Calculated properties

Ba$_{2}$Ag$_{4}$BiAs$_{3}$ in P-4m2 was studied in r²SCAN+rVV10, where its elastic constant C$_{11}$ equals 93.3 GPa, its elastic constant C$_{12}$ equals 47.3 GPa, its elastic constant C$_{13}$ equals 51.4 GPa, its elastic constant C$_{33}$ equals 95.3 GPa, its elastic constant C$_{44}$ equals 22.9 GPa and its elastic constant C$_{66}$ equals 25.1 GPa.
Within r²SCAN+rVV10, C$_{6}$H$_{11}$N$_{2}$O$_{4}$P in P-1 is found to have an elastic constant C$_{45}$ of 0.5 GPa, an elastic constant C$_{46}$ of 2.0 GPa and an elastic constant C$_{56}$ of 1.1 GPa.
Within r²SCAN+rVV10, C$_{2}$H$_{5}$IN$_{6}$PbS in P2$_{1}$/c is found to have an elastic constant C$_{46}$ of -1.0 GPa.
Y$_{5}$ZnGa$_{2}$ in I4/mcm was studied in r²SCAN, where its elastic constant C$_{11}$ equals 98.2 GPa, its elastic constant C$_{12}$ equals 43.8 GPa, its elastic constant C$_{13}$ equals 39.6 GPa, its elastic constant C$_{33}$ equals 86.0 GPa, its elastic constant C$_{44}$ equals 35.8 GPa and its elastic constant C$_{66}$ equals 48.7 GPa.
Within r²SCAN, La$_{2}$GaSi in P2$_{1}$/m is found to have an elastic constant C$_{44}$ of 57.8 GPa, an elastic constant C$_{55}$ of 34.1 GPa, an elastic constant C$_{66}$ of 32.9 GPa, an elastic constant C$_{15}$ of -1.2 GPa, an elastic constant C$_{25}$ of 2.3 GPa and an elastic constant C$_{35}$ of -2.5 GPa.
La$_{2}$Rh$_{2}$Al in Cmce was studied in r²SCAN, where its elastic constant C$_{11}$ equals 146 GPa, its elastic constant C$_{12}$ equals 56.6 GPa, its elastic constant C$_{13}$ equals 56.0 GPa, its elastic constant C$_{22}$ equals 86.9 GPa, its elastic constant C$_{23}$ equals 90.0 GPa and its elastic constant C$_{33}$ equals 132 GPa.
Cd$_{3}$In$_{2}$Cl$_{8}$ in C2/m was studied in r²SCAN+rVV10, where its elastic constant C$_{46}$ equals -0.9 GPa.
C$_{6}$H$_{12}$N$_{2}$O$_{6}$P$_{2}$Zn$_{2}$ in P2$_{1}$/c was studied in r²SCAN+rVV10 (remark: elastically unstable), where its elastic constant C$_{44}$ equals 24.6 GPa, its elastic constant C$_{55}$ equals 20.0 GPa, its elastic constant C$_{66}$ equals 10.8 GPa, its elastic constant C$_{15}$ equals -1.0 GPa, its elastic constant C$_{25}$ equals -3.2 GPa and its elastic constant C$_{35}$ equals -3.2 GPa.
Hf$_{2}$TiS$_{6}$ in C2/m was studied in r²SCAN+rVV10, where its elastic constant C$_{11}$ equals 39.6 GPa, its elastic constant C$_{12}$ equals 15.8 GPa, its elastic constant C$_{13}$ equals 29.7 GPa, its elastic constant C$_{22}$ equals 153 GPa, its elastic constant C$_{23}$ equals 22.0 GPa and its elastic constant C$_{33}$ equals 110 GPa.
Within r²SCAN, Y$_{6}$GeTe$_{2}$S$_{3}$ in C2/m is found to have an elastic constant C$_{11}$ of 129 GPa, an elastic constant C$_{12}$ of 39.1 GPa, an elastic constant C$_{13}$ of 57.2 GPa, an elastic constant C$_{22}$ of 130 GPa, an elastic constant C$_{23}$ of 55.8 GPa and an elastic constant C$_{33}$ of 127 GPa.
ZrAu$_{2}$ in I4/mmm was studied in r²SCAN (remark: elastically unstable), where its elastic constant C$_{11}$ equals 165 GPa, its elastic constant C$_{12}$ equals 175 GPa, its elastic constant C$_{13}$ equals 122 GPa, its elastic constant C$_{33}$ equals 268 GPa, its elastic constant C$_{44}$ equals 64.0 GPa and its elastic constant C$_{66}$ equals 102 GPa.
Within r²SCAN, DyPdGa$_{2}$ in Cmcm is found to have an elastic constant C$_{44}$ of 63.0 GPa, an elastic constant C$_{55}$ of 81.9 GPa and an elastic constant C$_{66}$ of 42.2 GPa.
Mg$_{2}$Ag$_{4}$ZnGa$_{2}$ in C2/m was studied in r²SCAN, where its elastic constant C$_{46}$ equals 7.8 GPa.
Ti$_{7}$Zn$_{2}$In$_{3}$ in Fmmm was studied in r²SCAN, where its elastic constant C$_{44}$ equals 81.9 GPa, its elastic constant C$_{55}$ equals 12.1 GPa and its elastic constant C$_{66}$ equals 82.2 GPa.
Within r²SCAN, Zn3Al2S6 in R3 is found to have an elastic constant C$_{15}$ of -0.1 GPa.
Within r²SCAN+rVV10, Ag$_{2}$In$_{2}$Se$_{3}$S in C2 is found to have an elastic constant C$_{46}$ of 0.4 GPa.
Sr4GaON3 in Pbca was studied in r²SCAN, where its elastic constant C$_{11}$ equals 100 GPa, its elastic constant C$_{12}$ equals 46.1 GPa, its elastic constant C$_{13}$ equals 44.8 GPa, its elastic constant C$_{22}$ equals 127 GPa, its elastic constant C$_{23}$ equals 49.6 GPa and its elastic constant C$_{33}$ equals 128 GPa.
Ti$_{2}$NiPdSn$_{2}$ in Pm was studied in r²SCAN, where its elastic constant C$_{44}$ equals 62.0 GPa, its elastic constant C$_{55}$ equals 61.0 GPa, its elastic constant C$_{66}$ equals 62.8 GPa, its elastic constant C$_{15}$ equals -5.4 GPa, its elastic constant C$_{25}$ equals 5.8 GPa and its elastic constant C$_{35}$ equals 0.4 GPa.
Within r²SCAN, Ca$_{3}$Au$_{3}$Al$_{8}$ in C2/m is found to have an elastic constant C$_{11}$ of 141 GPa, an elastic constant C$_{12}$ of 49.1 GPa, an elastic constant C$_{13}$ of 36.0 GPa, an elastic constant C$_{22}$ of 155 GPa, an elastic constant C$_{23}$ of 56.7 GPa and an elastic constant C$_{33}$ of 148 GPa.
Within r²SCAN, SrAg$_{5}$Zn$_{2}$ in Immm is found to have an elastic constant C$_{44}$ of 10.2 GPa, an elastic constant C$_{55}$ of 30.4 GPa and an elastic constant C$_{66}$ of 19.2 GPa.
Within r²SCAN, Gd$_{3}$Ni$_{13}$B$_{2}$ in P6/mmm is found to have an elastic constant C$_{11}$ of 267 GPa, an elastic constant C$_{12}$ of 111 GPa, an elastic constant C$_{13}$ of 110 GPa, an elastic constant C$_{33}$ of 312 GPa and an elastic constant C$_{44}$ of 75.1 GPa.
Within r²SCAN+rVV10, HgInPSe in R3m is found to have an elastic constant C$_{11}$ of 94.6 GPa, an elastic constant C$_{12}$ of 42.1 GPa, an elastic constant C$_{13}$ of 42.3 GPa, an elastic constant C$_{33}$ of 115 GPa, an elastic constant C$_{44}$ of 19.4 GPa and an elastic constant C$_{14}$ of -8.7 GPa.
BiMn2PtO8 in Cmmm was studied in r²SCAN+U, where its elastic constant C$_{11}$ equals 385 GPa, its elastic constant C$_{12}$ equals 20.9 GPa, its elastic constant C$_{13}$ equals 183 GPa, its elastic constant C$_{22}$ equals 447 GPa, its elastic constant C$_{23}$ equals 122 GPa and its elastic constant C$_{33}$ equals 390 GPa.
RbHfF$_{5}$ in Cmce was studied in r²SCAN, where its elastic constant C$_{44}$ equals 68.6 GPa, its elastic constant C$_{55}$ equals 0.0 GPa and its elastic constant C$_{66}$ equals -0.1 GPa.
V2WSi6 in C222 was studied in r²SCAN, where its elastic constant C$_{11}$ equals 411 GPa, its elastic constant C$_{12}$ equals 66.6 GPa, its elastic constant C$_{13}$ equals 92.7 GPa, its elastic constant C$_{22}$ equals 418 GPa, its elastic constant C$_{23}$ equals 95.1 GPa and its elastic constant C$_{33}$ equals 478 GPa.
Within r²SCAN, Ba4Pd3Cu in Pmm2 is found to have an elastic constant C$_{44}$ of 17.5 GPa, an elastic constant C$_{55}$ of 14.1 GPa and an elastic constant C$_{66}$ of 15.5 GPa.
HfNb2In in P4/mmm was studied in r²SCAN (remark: elastically unstable), where its elastic constant C$_{11}$ equals 148 GPa, its elastic constant C$_{12}$ equals 192 GPa, its elastic constant C$_{13}$ equals 91.5 GPa, its elastic constant C$_{33}$ equals 231 GPa, its elastic constant C$_{44}$ equals 66.0 GPa and its elastic constant C$_{66}$ equals 118 GPa.
C$_{12}$H$_{12}$I$_{3}$N$_{2}$Sb in P-1 was studied in r²SCAN+rVV10, where its elastic constant C$_{44}$ equals 1.9 GPa, its elastic constant C$_{55}$ equals 3.5 GPa, its elastic constant C$_{66}$ equals 20.8 GPa, its elastic constant C$_{14}$ equals 2.1 GPa, its elastic constant C$_{15}$ equals -1.3 GPa and its elastic constant C$_{16}$ equals 15.5 GPa.
Ca$_{3}$Zn$_{2}$Ge$_{2}$ in C2/m was studied in r²SCAN, where its elastic constant C$_{11}$ equals 85.9 GPa, its elastic constant C$_{12}$ equals 23.9 GPa, its elastic constant C$_{13}$ equals 34.4 GPa, its elastic constant C$_{22}$ equals 105 GPa, its elastic constant C$_{23}$ equals 30.5 GPa and its elastic constant C$_{33}$ equals 78.7 GPa.
C$_{4}$H$_{6}$NiO$_{6}$ in P2$_{1}$/c was studied in r²SCAN+U+rVV10, where its elastic constant C$_{46}$ equals -10.3 GPa.
Within r²SCAN, MnPd$_{5}$In$_{2}$ in Fmmm is found to have an elastic constant C$_{44}$ of 71.5 GPa, an elastic constant C$_{55}$ of 44.8 GPa and an elastic constant C$_{66}$ of 80.8 GPa.
Within r²SCAN, Er$_{6}$Ni$_{2}$Ga in Immm is found to have an elastic constant C$_{44}$ of 32.2 GPa, an elastic constant C$_{55}$ of 24.2 GPa and an elastic constant C$_{66}$ of 29.8 GPa.